| Crystal | Symmetry | Method | Volume of the conventional unit cell [Å³] | Number of atoms in the cell |
|---|---|---|---|---|
| Ca<sub>2</sub>Pt<sub>3</sub>InGa<sub>4</sub> | No. 115 | DFT (r2SCAN) | 195.7 | 10 |